Q: What does r2SCAN meta-GGA give for SrSi₂₃ [Pm3̄n]?
A: The nearest neighbours (Si–Si) is 2.32 Å and the nearest neighbours (Sr–Si) is 3.26 Å.

Task: estimate the r2SCAN+rVV10 result for SbI₅F₆ [P1̄].
Answer: nearest neighbours (Sb–F) 1.88 Å and nearest neighbours (I–I) 2.68 Å

Q: What does r2SCAN+rVV10 give for ZnK₂Rb₂As₂ [R3̄m]?
A: The nearest neighbours (Zn–As) is 2.28 Å, the nearest neighbours (K–As) is 3.25 Å and the nearest neighbours (Rb–As) is 3.54 Å.

Task: estimate the r2SCAN meta-GGA result for NaLiN₂O₆ [C2/c].
Answer: nearest neighbours (N–O) 1.24 Å, nearest neighbours (Li–O) 2.15 Å and nearest neighbours (Na–O) 2.33 Å

Q: What does r2SCAN+rVV10 give for Sn₂CdBeAs₄ [I4̄2m]?
A: The nearest neighbours (Be–As) is 2.26 Å, the nearest neighbours (Cd–As) is 2.62 Å and the nearest neighbours (Sn–As) is 2.62 Å.

Q: What does r2SCAN meta-GGA give for InLaNa₂F₈ [Pmmm]?
A: The nearest neighbours (In–F) is 2.17 Å, the nearest neighbours (Na–F) is 2.33 Å and the nearest neighbours (La–F) is 2.38 Å.

Q: What does r2SCAN meta-GGA give for SrCaAu2 [P4/mmm]?
A: The nearest neighbours (Ca–Au) is 3.11 Å and the nearest neighbours (Sr–Au) is 3.32 Å.

Task: estimate the r2SCAN+rVV10 result for C₅H₁₀ClN₃ [P2₁2₁2₁].
Answer: nearest neighbours (H–N) 1.04 Å, nearest neighbours (C–H) 1.08 Å, nearest neighbours (C–N) 1.33 Å, nearest neighbours (N–N) 1.35 Å and nearest neighbours (H–Cl) 2.07 Å

Task: estimate the r2SCAN meta-GGA result for Al₅Cu₃La₂ [Ibam].
Answer: nearest neighbours (Cu–Al) 2.49 Å and nearest neighbours (La–Al) 3.18 Å

Q: What does r2SCAN meta-GGA give for In₂Pt₂Rh₄B [I4/mmm]?
A: The nearest neighbours (Rh–B) is 2.07 Å, the nearest neighbours (Pt–B) is 2.08 Å and the nearest neighbours (Rh–In) is 2.85 Å.

Task: estimate the r2SCAN+rVV10 result for InCuPoSe [I2₁2₁2₁].
Answer: nearest neighbours (Cu–Se) 2.40 Å, nearest neighbours (In–Se) 2.68 Å and nearest neighbours (Cu–Po) 2.69 Å

Q: What does r2SCAN meta-GGA give for NbPt6Cu [P4/mmm]?
A: The nearest neighbours (Pt–Cu) is 2.76 Å, the nearest neighbours (Pt–Pt) is 2.76 Å and the nearest neighbours (Nb–Pt) is 2.77 Å.

Q: What does r2SCAN meta-GGA give for Ga₄Pd₂CaSr [Amm2]?
A: The nearest neighbours (Pd–Ga) is 2.57 Å, the nearest neighbours (Ca–Pd) is 2.96 Å and the nearest neighbours (Sr–Pd) is 2.96 Å.

Q: What does r2SCAN meta-GGA give for Al₂InMg₈ [Imm2]?
A: The nearest neighbours (Mg–Al) is 2.84 Å and the nearest neighbours (Mg–In) is 2.97 Å.

Task: estimate the r2SCAN meta-GGA result for IrNi₂W [I4̄m2].
Answer: nearest neighbours (Ni–Ir) 2.60 Å and nearest neighbours (W–Ni) 2.60 Å

Task: estimate the r2SCAN meta-GGA result for AlLiGeS₄ [I4̄].
Answer: nearest neighbours (Ge–S) 2.23 Å, nearest neighbours (Al–S) 2.26 Å and nearest neighbours (Li–S) 2.47 Å